Simulation summary

Crystal  Symmetry  Method  Colour CIELAB (L*)  Colour CIELAB (a*)  Colour CIELAB (b*)  Colour CIELAB (C*)
CuAg2Au9  P4/mmm  r²SCAN  84  10  21  23
CaPdAs  I41md  r²SCAN  71  -3  4  5
NiCu4Zn4  I4/mmm, No. 139  r²SCAN  86  2  8  8
YPt2Cu  P4/mmm  r²SCAN  81  2  -1  3
Pd8Zn2In  Immm, No. 71  r²SCAN  82  -1  2  2
YSc2Pd4In  R-3m, No. 166  r²SCAN  71  4  14  15
Hf2Al6Ge  C2/m, No. 12  r²SCAN  83  0.00  -1  1
Sc2IrGe  P21/m, No. 11  r²SCAN  76  -1  4  4